DFT results

When MgScInSiO6 [R3] is calculated with PBEsol, the unit cell volume (hexagonal axes, Z = 3) is 305.4 Å³ and the volume per atom is 10.18 Å³.